r²SCAN gives YPdGa5 [P4/mmm] an electric field gradient Vzz at Y of -1.53 ×10²¹ V/m², an electric field gradient asymmetry η at the yttrium nucleus of 0.00, an electric field gradient Vzz at Pd of -0.90 ×10²¹ V/m², an electric field gradient asymmetry η at the palladium nucleus of 0.00, a Pd quadrupolar coupling magnitude of 14.4 MHz and a max. NQR freq. (Pd) of 4.33 MHz.

r²SCAN+rVV10 predicts that the InGaAs₂(112) (P4̄m2) [zincblende (110)]/CsPbBr₃(110) (Pm3̄m) interface has an interfacial work of separation of 0.44 J/m2, a minimum interfacial distance of 2.72 Å and a potential step due to the interface dipole of 0.23 eV.

r²SCAN gives monoclinic Hf₂ZrNi₂Pd₂As₄ [Pm] a heat of formation of -0.85 eV atom⁻¹.

r²SCAN + spin-orbit coupling predicts that electron transport in hexagonal Y₃MgAlS₇ [P6₃] has a thermopower at 300 K for a doping level of 1e+18 cm⁻³ of -647 μV K⁻¹, a thermopower at 300 K for a doping level of 1e+19 cm⁻³ of -449 μV K⁻¹, a thermopower at 300 K for a doping level of 1e+20 cm⁻³ of -255 μV K⁻¹ and a thermopower at 300 K for a doping level of 1e+21 cm⁻³ of -77 μV K⁻¹.

r²SCAN+rVV10 gives trigonal RbPbLaBr₆ [P3̄1c] an average partial charge on rubidium by Bader partitioning of 0.86 e, an average partial charge on lead by Bader partitioning of 1.22 e, an average partial charge on lanthanum by Bader partitioning of 2.02 e and an average partial charge on bromine by Bader partitioning of -0.68 e.

r²SCAN + spin-orbit coupling gives hexagonal Nb₂Fe₃Ir [P6₃/mmc] a magnetic anisotropy constant K of -6.15 MJ/m³ and a magnetic anisotropy ΔE of -1.1 meV per magnetic atom.

r²SCAN gives rhombohedral YSc₂MgRh₄ [R3̄m] a Sc–Rh nearest-neighbor distance of 2.64 Å, a Mg–Rh nearest-neighbor distance of 2.74 Å and an Y–Rh nearest-neighbor distance of 2.82 Å.

r²SCAN gives triclinic Y₄CoAu [P1̄] an avg. Bader vol. (Y) of 21.1 Å³, an avg. Bader vol. (Co) of 29.4 Å³ and an avg. Bader vol. (Au) of 42.4 Å³.